DFT results

TiTa₂W (C2) | SevenNet-l3i5 (machine-learned potential) | highest Γ-point phonon frequency of the simulation cell: 226.5 cm⁻¹ | excess enthalpy over a mechanical mixture of Immm TiW₃ and Immm TiTa₃: -69.73 meV per atom
TiNi₂ (Fd-3m) | PET-OMat-S (machine-learned potential) | highest Γ-point phonon frequency of the simulation cell: 409.0 cm⁻¹
CaMg3La2 (P4/mmm) | PET-OMat-S (machine-learned potential) | highest Γ-point phonon frequency of the simulation cell: 198.4 cm⁻¹
KRbSnCl₆ (P3m1) | r²SCAN | highest Γ-point phonon frequency of the simulation cell: 308.7 cm⁻¹
PbSn₂Te₂Se (C2) | PBEsol (remark: doubtful: it relaxed to a cell whose proportions differ from the given one's by over 8%) | highest Γ-point phonon frequency of the simulation cell: 124.2 cm⁻¹ | excess enthalpy over a mechanical mixture of Immm PbSn₂Te₃ and Immm PbSn₂Se₃: 12.57 meV per atom
SnSiO₄ (P312), P312-type order, 88% pairs of dissimilar atoms | rigid-ion Morse (force field) (remark: doubtful) | highest Γ-point phonon frequency of the simulation cell: 1048 cm⁻¹ | energy relative to the ordered P63 structure: -0.928 meV per atom
NaZrO₃ (C2/m) | r²SCAN | highest Γ-point phonon frequency of the simulation cell: 951.1 cm⁻¹